Computed values

| Formula | Symmetry | Theory | Result |
|---|---|---|---|
| MnNi2Pt | P4/mmm | r2SCAN meta-GGA | bulk modulus 195 GPa |
| TlHPO3 | P2_1/c | r2SCAN meta-GGA | elastic constant (C46) 0.4 GPa |
| LaRhPtSb2 | P4/nmm | r2SCAN meta-GGA | field gradient Vzz (La) 2.87 ×10²¹ V/m²; field gradient's asymmetry (La) 0.00; quadrupole coupling size (La) 14.3 MHz; highest NQR line (La) 3.07 MHz; field gradient Vzz (Rh) -7.61 ×10²¹ V/m²; field gradient's asymmetry (Rh) 0.00 |
| TmScIn2Te4 | P2/m | r2SCAN+rVV10 | absorption of a small sphere in water (400 to 700 nm) 5.9 μm²/μm³; absorption of a small sphere in water (700 to 1350 nm) 0.74 μm²/μm³ |